{"compound": "Na3TeF", "space_group": "Pm-3m", "system": "+1.5% biaxial strain in the (001) plane", "method": "DFT-HSE06", "mean electron effective mass [m_e]": 0.25}
{"compound": "Mg2Si", "space_group": "Fm-3m", "system": "+1% biaxial strain in the (111) plane", "method": "AM05", "remark": "doubtful: the gap is so narrow that the bands may be crossed or inverted", "calculated band gap [eV]": 0.1, "measured": "unstrained Mg2Si (cubic, Fm-3m): band gap 0.77 eV"}
{"compound": "HfMn₃Rh₄", "space_group": "Im-3m", "method": "DFT-r2SCAN", "remark": "metallic, and in good metals electrons carry most of the heat", "bulk over shear modulus": 2.13, "longitudinal sound speed [km/s]": 5.32, "transverse sound speed [km/s]": 2.86, "mean sound speed [km/s]": 3.19, "Debye temperature [K]": 387, "minimum lattice thermal conductivity [W/(m K)]": 1.0}
{"compound": "AlMo(PO4)3", "space_group": "P21/c", "method": "DFT-r2SCAN", "formation energy [eV/atom]": -2.4}
{"compound": "NpTe", "space_group": "Fm-3m", "system": "substitutional Br on the Te site, 1/16 substitution", "method": "DFT-r2SCAN", "remark": "doubtful: it includes the strain energy of another functional's geometry", "substitution energy [eV]": -0.4}
{"compound": "CaMgPt4", "space_group": "F-43m", "method": "DFT-r2SCAN", "unscreened plasma energy of free electrons [eV]": 4.86, "plasmonic quality −ε1/ε2 at 633 nm": 0.38, "sunlight absorbed by an opaque piece [%]": 34, "daylight through a 10 nm film [%]": 26, "mean interband ε2 from 800 to 2500 nm": 39}
{"compound": "beta-Rb₂CO₃", "method": "r2SCAN shifted to the HSE06 gap", "refractive index at long wavelengths": 1.53, "electronic permittivity": 2.35, "refractive index at 589 nm": 1.55, "birefringence at long wavelengths": 0.082, "birefringence at 589 nm": 0.087, "Abbe number": 65}
{"compound": "Nb₃Al₅As", "space_group": "C2", "method": "DFT-HSE06", "remark": "without LO-TO splitting", "highest zone-center phonon frequency [cm-1]": 369}
{"compound": "BaGaPaO5", "space_group": "C2/c", "method": "DFT-r2SCAN", "energy above hull [meV/atom]": 36, "cohesive energy [eV/atom]": 6.35, "density [g/cm³]": 6.46, "formation energy with spin-orbit coupling [eV/atom]": -3.186}
{"compound": "Hf₂AuC", "space_group": "P6₃/mmc", "method": "DFT-r2SCAN", "colour CIELAB (L*)": 71, "colour CIELAB (a*)": 12, "colour CIELAB (b*)": 3, "colour CIELAB (C*)": 12}
{"compound": "Mn₃Ni", "space_group": "P6₃/mmc", "method": "DFT-r2SCAN", "bulk modulus [GPa]": 113}
{"compound": "Zr₃TiN", "space_group": "C2/m", "system": "(110) surface, N termination above Ti and, on the other side, Zr termination above Zr, Zr and Zr", "method": "DFT-r2SCAN", "mean surface energy [J/m²]": 1.95, "mean tensile surface stress averaged over directions [N/m]": 1.3}
{"compound": "Ta3TiMn8Ga4", "space_group": "Pm-3m", "method": "PET-OMat-S (machine-learned potential)", "remark": "without LO-TO splitting", "highest zone-center phonon frequency [cm-1]": 281}
{"compound": "MoSeTe", "space_group": "Pm", "method": "DD-RSH-CAM", "calculated smallest direct gap [eV]": 1.558}
{"compound": "KZn4P3", "space_group": "R-3m", "method": "HSE06+SOC", "undoped conductivity over relaxation time (a, 600 K) [×10¹⁸ per Ω m s]": 0.00024, "undoped conductivity over relaxation time (a, 900 K) [×10¹⁸ per Ω m s]": 0.019, "undoped conductivity over relaxation time (c, 600 K) [×10¹⁸ per Ω m s]": 2e-05, "undoped conductivity over relaxation time (c, 900 K) [×10¹⁸ per Ω m s]": 0.0012}
{"compound": "ordered ZnTe₀.₅Se₀.₅", "space_group": "I-42d", "method": "DFT-HSE06", "calculated band gap [eV]": 2.1, "measured": "ZnTe0.5Se0.5 (alloy, F-43m): band gap 2.3 eV"}
{"compound": "ordered In₀.₇₅Ga₀.₂₅As", "space_group": "Pmm2", "method": "DFT-PBEsol", "lowest optical phonon at the zone centre (negative if imaginary) [cm⁻¹]": 46.83, "mean lattice thermal conductivity at 300 K [W/(m K)]": 14.40, "mean lattice thermal conductivity at 300 K with a single isotope of each element [W/(m K)]": 14.44, "measured": "In0.75Ga0.25As (alloy, F-43m): thermal conductivity 0.08 W/(cm K) (polycrystal, 300 K)"}
{"compound": "C₁₅H₁₅F₂NO₃", "space_group": "P-1", "method": "r2SCAN+rVV10", "mean electron effective mass [m_e]": 8.20}
{"compound": "Tl2PbOsO6", "space_group": "R-3", "method": "DFT-r2SCAN", "formation energy [eV/atom]": -1.0}
{"compound": "PKU-5 (Al4B6O15)", "system": "temperature: 300", "method": "Boltzmann equation in r2SCAN", "mean lattice thermal conductivity at 300 K by the Boltzmann equation in r2SCAN [W/(m K)]": 14.73, "lattice thermal conductivity in its worst direction at 300 K by the Boltzmann equation in r2SCAN [W/(m K)]": 10.44, "ratio of the best direction's lattice thermal conductivity to the worst's at 300 K by the Boltzmann equation in r2SCAN": 2.24, "mean width of the phonons, as a share of their frequency, at 300 K by the Boltzmann equation in r2SCAN [%]": 0.81, "share of the lattice thermal conductivity that is tunnelling between modes at 300 K by the Boltzmann equation in r2SCAN [%]": 3.08}
{"compound": "Pd5Sn7", "space_group": "I4mm", "system": "-4.5% uniaxial strain along [100]", "method": "DFT-PBEsol", "remark": "without LO-TO splitting", "highest zone-center phonon frequency [cm-1]": 210}
{"compound": "InAl3As4", "space_group": "P-43m", "system": "interstitial H, in the growth that favours it most", "method": "r2SCAN with HSE06 band edges", "formation energy with Fermi level in mid gap [eV]": 1.97}
{"compound": "LaPtGe₃", "space_group": "I4mm", "method": "PET-OMat-S (machine-learned potential)", "bulk modulus [GPa]": 91}
{"compound": "FrPbBiCl6", "space_group": "P312", "method": "r2SCAN shifted to the HSE06 gap+SOC", "onset of direct absorption at 1 per μm [eV]": 3.66, "calculated onset above band gap [eV]": 0.11, "onset of direct absorption at 10 per μm [eV]": 3.83, "direct absorption at 589 nm [per μm]": 0.00, "efficiency of an ideal solar cell 0.5 μm thick by direct absorption [%]": 0.7}